{"formula": "Sb2 Se2 Te1", "sg": "R-3m", "xc": "r2SCAN + spin-orbit coupling", "remark": "The undoped crystal's own electrons and holes change the coefficient by 10 μV/K or more up to 10¹⁹ per cm³ at 600 K and up to 10²⁰ at 900 K, and the second set's often at heavier doping and lower temperature too. Those values, of which some even have their sign reversed, hang on the gap, and on giving electrons and holes the same relaxation time. r2SCAN usually makes a gap too narrow. HSE06 gives these bands a gap of 0.50 eV", "intrinsic thermopower at 300 K with a scattering rate proportional to the density of states [μV/K]": -322, "intrinsic thermopower at 600 K with a scattering rate proportional to the density of states [μV/K]": -200, "intrinsic thermopower at 900 K with a scattering rate proportional to the density of states [μV/K]": -136}
{"formula": "Zr3AlC2 MAX phase", "sg": "P63/mmc", "xc": "r2SCAN + spin-orbit coupling", "remark": "The undoped crystal's own electrons and holes change the coefficient by 10 μV/K or more up to 10²¹ per cm³ at 300 K, up to 10²¹ at 600 K and up to 10²¹ at 900 K, and the second set's often at heavier doping and lower temperature too. Those values hang on the overlap, and on giving electrons and holes the same relaxation time. r2SCAN can close a real gap. HSE06 gives these bands no gap", "intrinsic thermopower at 300 K with a scattering rate proportional to the density of states [μV/K]": 9, "intrinsic thermopower at 600 K with a scattering rate proportional to the density of states [μV/K]": 8, "intrinsic thermopower at 900 K with a scattering rate proportional to the density of states [μV/K]": 5}
{"formula": "In2 Sb4 Sn1 Zn1", "sg": "I-42m", "xc": "HSE06 + spin-orbit coupling", "intrinsic thermopower at 300 K with a scattering rate proportional to the density of states [μV/K]": -331, "intrinsic thermopower at 600 K with a scattering rate proportional to the density of states [μV/K]": -157, "intrinsic thermopower at 900 K with a scattering rate proportional to the density of states [μV/K]": -114}
{"formula": "Ba1 Mg3 Sn2", "sg": "C2/m", "xc": "HSE06 + spin-orbit coupling", "intrinsic thermopower at 300 K with a scattering rate proportional to the density of states [μV/K]": 14, "intrinsic thermopower at 600 K with a scattering rate proportional to the density of states [μV/K]": 23, "intrinsic thermopower at 900 K with a scattering rate proportional to the density of states [μV/K]": 27}
{"formula": "S3 Sb1 Tl3", "sg": "R3m", "xc": "HSE06 + spin-orbit coupling", "intrinsic thermopower at 900 K with a scattering rate proportional to the density of states [μV/K]": -584}
{"formula": "O1 Si1 Sr3", "sg": "Pnma", "xc": "r2SCAN + spin-orbit coupling", "remark": "The undoped crystal's own electrons and holes change the coefficient by 10 μV/K or more up to 10¹⁸ per cm³ at 600 K and up to 10¹⁹ at 900 K, and the second set's often at heavier doping and lower temperature too. Those values hang on the gap, and on giving electrons and holes the same relaxation time. r2SCAN usually makes a gap too narrow. HSE06 gives these bands a gap of 0.71 eV", "intrinsic thermopower at 300 K with a scattering rate proportional to the density of states [μV/K]": -431, "intrinsic thermopower at 600 K with a scattering rate proportional to the density of states [μV/K]": -195, "intrinsic thermopower at 900 K with a scattering rate proportional to the density of states [μV/K]": -131}
{"formula": "Cs2 Se3", "sg": "Cmc21", "xc": "r2SCAN + spin-orbit coupling", "remark": "The undoped crystal's own electrons and holes change the coefficient by 10 μV/K or more up to 10¹⁹ per cm³ at 900 K, and the second set's often at heavier doping and lower temperature too. Those values, of which some even have their sign reversed, hang on the gap, and on giving electrons and holes the same relaxation time. r2SCAN usually makes a gap too narrow. HSE06 gives these bands a gap of 1.63 eV", "intrinsic thermopower at 600 K with a scattering rate proportional to the density of states [μV/K]": -874, "intrinsic thermopower at 900 K with a scattering rate proportional to the density of states [μV/K]": -592}
{"formula": "Ag2 Cd1 S1 Se3 Si1", "sg": "Cm", "xc": "HSE06 + spin-orbit coupling", "intrinsic thermopower at 900 K with a scattering rate proportional to the density of states [μV/K]": -839}
{"formula": "In6 Se7", "sg": "P21/m", "xc": "r2SCAN + spin-orbit coupling", "remark": "The undoped crystal's own electrons and holes change the coefficient by 10 μV/K or more up to 10¹⁹ per cm³ at 300 K, up to 10¹⁹ at 600 K and up to 10²⁰ at 900 K, and the second set's often at heavier doping and lower temperature too. Those values, of which some even have their sign reversed, hang on the gap, and on giving electrons and holes the same relaxation time. r2SCAN usually makes a gap too narrow. HSE06 gives these bands a gap of 0.30 eV", "intrinsic thermopower at 300 K with a scattering rate proportional to the density of states [μV/K]": -56, "intrinsic thermopower at 600 K with a scattering rate proportional to the density of states [μV/K]": -46, "intrinsic thermopower at 900 K with a scattering rate proportional to the density of states [μV/K]": -39}
{"formula": "In3 La1 Te6 Y2", "sg": "C2/m", "xc": "r2SCAN + spin-orbit coupling", "remark": "The undoped crystal's own electrons and holes change the coefficient by 10 μV/K or more up to 10¹⁸ per cm³ at 300 K, up to 10¹⁹ at 600 K and up to 10¹⁹ at 900 K, and the second set's often at heavier doping and lower temperature too. Those values hang on the gap, and on giving electrons and holes the same relaxation time. r2SCAN usually makes a gap too narrow. HSE06 gives these bands a gap of 0.28 eV", "intrinsic thermopower at 300 K with a scattering rate proportional to the density of states [μV/K]": 289, "intrinsic thermopower at 600 K with a scattering rate proportional to the density of states [μV/K]": 162, "intrinsic thermopower at 900 K with a scattering rate proportional to the density of states [μV/K]": 123}
{"formula": "YZnSn", "sg": "P63/mmc", "xc": "HSE06 + spin-orbit coupling", "intrinsic thermopower at 600 K with a scattering rate proportional to the density of states [μV/K]": -12, "intrinsic thermopower at 900 K with a scattering rate proportional to the density of states [μV/K]": -11}
{"formula": "Mg2 N3 Ta1", "sg": "C2/m", "xc": "r2SCAN + spin-orbit coupling", "intrinsic thermopower at 900 K with a scattering rate proportional to the density of states [μV/K]": -760}
{"formula": "Mo3 S4 Te2", "sg": "P3m1", "xc": "HSE06 + spin-orbit coupling", "intrinsic thermopower at 600 K with a scattering rate proportional to the density of states [μV/K]": -29, "intrinsic thermopower at 900 K with a scattering rate proportional to the density of states [μV/K]": -40}
{"formula": "Cr1 Ga4", "sg": "Im-3m", "xc": "HSE06 + spin-orbit coupling", "intrinsic thermopower at 300 K with a scattering rate proportional to the density of states [μV/K]": -20, "intrinsic thermopower at 600 K with a scattering rate proportional to the density of states [μV/K]": -44, "intrinsic thermopower at 900 K with a scattering rate proportional to the density of states [μV/K]": -55}
{"formula": "Cd1 Hg2 S4 Zn1", "sg": "I-42m", "xc": "HSE06 + spin-orbit coupling", "intrinsic thermopower at 900 K with a scattering rate proportional to the density of states [μV/K]": -751}
{"formula": "Ba4VN4", "sg": "P-1", "xc": "HSE06 + spin-orbit coupling", "intrinsic thermopower at 300 K with a scattering rate proportional to the density of states [μV/K]": -216, "intrinsic thermopower at 600 K with a scattering rate proportional to the density of states [μV/K]": -23, "intrinsic thermopower at 900 K with a scattering rate proportional to the density of states [μV/K]": 35}
{"formula": "Dy1 Te2 Tl1", "sg": "R-3m", "xc": "HSE", "intrinsic thermopower at 600 K with a scattering rate proportional to the density of states [μV/K]": 766, "intrinsic thermopower at 900 K with a scattering rate proportional to the density of states [μV/K]": 506}
{"formula": "As1 In3 Se4 Zn1", "sg": "P1", "xc": "r2SCAN + spin-orbit coupling", "intrinsic thermopower at 600 K with a scattering rate proportional to the density of states [μV/K]": -992, "intrinsic thermopower at 900 K with a scattering rate proportional to the density of states [μV/K]": -657}
{"formula": "As1 Cd1 Ge1 P1", "sg": "Cc", "xc": "HSE06 + spin-orbit coupling", "intrinsic thermopower at 600 K with a scattering rate proportional to the density of states [μV/K]": -882, "intrinsic thermopower at 900 K with a scattering rate proportional to the density of states [μV/K]": -591}
{"formula": "Ag2 S1 Se2 Te1", "sg": "Cc", "xc": "HSE06 + spin-orbit coupling", "intrinsic thermopower at 600 K with a scattering rate proportional to the density of states [μV/K]": -306, "intrinsic thermopower at 900 K with a scattering rate proportional to the density of states [μV/K]": -120}
{"formula": "Ge1 Se3 Te1 Zr1", "sg": "Cmc21", "xc": "HSE06 + spin-orbit coupling", "intrinsic thermopower at 600 K with a scattering rate proportional to the density of states [μV/K]": 378, "intrinsic thermopower at 900 K with a scattering rate proportional to the density of states [μV/K]": 289}
{"formula": "defect chalcopyrite mercury gallium telluride", "xc": "HSE06 + spin-orbit coupling", "intrinsic thermopower at 600 K with a scattering rate proportional to the density of states [μV/K]": -393, "intrinsic thermopower at 900 K with a scattering rate proportional to the density of states [μV/K]": -372}
{"formula": "TmRh3C", "sg": "Pm-3m", "xc": "HSE", "intrinsic thermopower at 300 K with a scattering rate proportional to the density of states [μV/K]": 14, "intrinsic thermopower at 600 K with a scattering rate proportional to the density of states [μV/K]": 14, "intrinsic thermopower at 900 K with a scattering rate proportional to the density of states [μV/K]": 9}
{"formula": "YbB6 (ytterbium hexaboride)", "sg": "Pm-3m", "xc": "r2SCAN + spin-orbit coupling", "remark": "The undoped crystal's own electrons and holes change the coefficient by 10 μV/K or more up to 10²¹ per cm³ at 300 K, up to 10²¹ at 600 K and up to 10²¹ at 900 K, and the second set's often at heavier doping and lower temperature too. Those values, of which some even have their sign reversed, hang on the gap, and on giving electrons and holes the same relaxation time. r2SCAN usually makes a gap too narrow; The holes are so heavy that they may hop rather than move in bands, which the calculation assumes", "intrinsic thermopower at 300 K with a scattering rate proportional to the density of states [μV/K]": -192, "intrinsic thermopower at 600 K with a scattering rate proportional to the density of states [μV/K]": -131, "intrinsic thermopower at 900 K with a scattering rate proportional to the density of states [μV/K]": -104}